Computed values

Within r2SCAN+rVV10, AgAuTe2 [Immm, #71] is found to have a states at Fermi level with spin-orbit coupling of 0.27 per eV per atom.
HfZr2Ni2Pt2As4 [Pm, #6] was studied in r2SCAN meta-GGA, where its states at Fermi level with spin-orbit coupling equals 0.27 per eV per atom.
CoNi2Sb6 [P-31m, #162] was studied in r2SCAN meta-GGA, where its states at Fermi level with spin-orbit coupling equals 0.27 per eV per atom.
SrIrSi2 [Cmcm] was studied in r2SCAN meta-GGA, where its states at Fermi level with spin-orbit coupling equals 0.41 per eV per atom.
Within r2SCAN meta-GGA, YPt2Al5 [Immm, #71] is found to have a states at Fermi level with spin-orbit coupling of 0.26 per eV per atom and a cohesive energy with spin-orbit coupling of 4.96 eV/atom.
Within r2SCAN meta-GGA, ScW2Mo3 [P4/mmm, #123] is found to have a states at Fermi level with spin-orbit coupling of 0.71 per eV per atom.
Zr4GaSb [P4/mcc, #124] was studied in r2SCAN meta-GGA, where its states at Fermi level with spin-orbit coupling equals 0.51 per eV per atom.
BaAg2Sn [R-3m] was studied in r2SCAN meta-GGA, where its states at Fermi level with spin-orbit coupling equals 0.29 per eV per atom.
Within r2SCAN meta-GGA, La3Ir7Ga2 [R-3m, #166] is found to have a states at Fermi level with spin-orbit coupling of 0.60 per eV per atom.
Within r2SCAN meta-GGA, La3Rh2Au4 [C2/m, #12] is found to have a states at Fermi level with spin-orbit coupling of 0.47 per eV per atom.
Within r2SCAN+rVV10, CaYBi [I4/mmm, #139] is found to have a states at Fermi level with spin-orbit coupling of 0.42 per eV per atom.
Within r2SCAN meta-GGA, Ca2Pd5Zn2Sb [P4/mbm, #127] is found to have a states at Fermi level with spin-orbit coupling of 0.24 per eV per atom.
Ba2CuAgSb2 [P-6m2, #187] was studied in r2SCAN+rVV10, where its states at Fermi level with spin-orbit coupling equals 0.017 per eV per atom.
Fe3Ir [P63/mmc, #194] was studied in r2SCAN meta-GGA, where its states at Fermi level with spin-orbit coupling equals 0.76 per eV per atom and its cohesive energy with spin-orbit coupling equals 5.05 eV/atom.
Within r2SCAN meta-GGA, Mn2Co4Sn2C [I4/mmm] is found to have a states at Fermi level with spin-orbit coupling of 0.51 per eV per atom.
A15 Ti3Ir [Pm-3n] was studied in r2SCAN meta-GGA, where its states at Fermi level with spin-orbit coupling equals 0.95 per eV per atom and its cohesive energy with spin-orbit coupling equals 5.71 eV/atom.
Nb12WSn3 [Pmmm, #47] was studied in r2SCAN meta-GGA, where its states at Fermi level with spin-orbit coupling equals 0.83 per eV per atom.
Ta2WCu [P4/mmm, #123] was studied in r2SCAN meta-GGA, where its states at Fermi level with spin-orbit coupling equals 0.82 per eV per atom and its cohesive energy with spin-orbit coupling equals 6.59 eV/atom.
CoIr3 [Pmm2, #25] was studied in r2SCAN meta-GGA, where its states at Fermi level with spin-orbit coupling equals 0.83 per eV per atom and its cohesive energy with spin-orbit coupling equals 5.92 eV/atom.
Within r2SCAN meta-GGA, Sr2Ir [Fm-3m, #225] is found to have a states at Fermi level with spin-orbit coupling of 1.07 per eV per atom.
CaNi2Pt [R-3m, #166] was studied in r2SCAN meta-GGA, where its states at Fermi level with spin-orbit coupling equals 0.61 per eV per atom and its cohesive energy with spin-orbit coupling equals 4.48 eV/atom.
Within r2SCAN meta-GGA, BaAuZn2Al [I4mm, #107] is found to have a states at Fermi level with spin-orbit coupling of 0.53 per eV per atom.
Y2PdPt3Al4 [P-4m2, #115] was studied in r2SCAN meta-GGA, where its states at Fermi level with spin-orbit coupling equals 0.68 per eV per atom.
Within r2SCAN meta-GGA, Th3Ga2 [P4/mbm, #127] is found to have a states at Fermi level with spin-orbit coupling of 1.12 per eV per atom.
ScPtGa4 [Cmcm] was studied in r2SCAN meta-GGA, where its states at Fermi level with spin-orbit coupling equals 0.27 per eV per atom.
Ti3P-type Ta3Si was studied in r2SCAN meta-GGA, where its states at Fermi level with spin-orbit coupling equals 0.49 per eV per atom and its cohesive energy with spin-orbit coupling equals 7.29 eV/atom.
UAu2Al2 [P4/nmm, #129] was studied in r2SCAN meta-GGA, where its states at Fermi level with spin-orbit coupling equals 0.68 per eV per atom.
Within r2SCAN meta-GGA, LaAu2Si2 [I4/mmm, #139] is found to have a states at Fermi level with spin-orbit coupling of 0.27 per eV per atom.
VFePt2 [P4/mmm] was studied in r2SCAN meta-GGA, where its states at Fermi level with spin-orbit coupling equals 0.56 per eV per atom and its cohesive energy with spin-orbit coupling equals 5.37 eV/atom.
MgZrSn [Pnma, #62] was studied in r2SCAN meta-GGA, where its states at Fermi level with spin-orbit coupling equals 0.38 per eV per atom.
Pt2AgZn2 [P4/mbm, #127] was studied in r2SCAN meta-GGA, where its states at Fermi level with spin-orbit coupling equals 0.26 per eV per atom.
Ba6NiPt [P-31c, #163] was studied in r2SCAN meta-GGA, where its states at Fermi level with spin-orbit coupling equals 0.69 per eV per atom.